DFT results

orthorhombic SnTe [Pnma] by HSE06 with spin-orbit coupling => minimum direct gap minus fundamental gap from HSE06 with spin-orbit coupling 0.43 eV, E<sub>g</sub>(HSE06) − E<sub>g</sub>(HSE06+SOC) 0.10 eV
CaPb3Te4 [R-3m] by HSE06 with spin-orbit coupling => minimum direct gap minus fundamental gap from HSE06 with spin-orbit coupling 0.00 eV, E<sub>g</sub>(HSE06) − E<sub>g</sub>(HSE06+SOC) 0.94 eV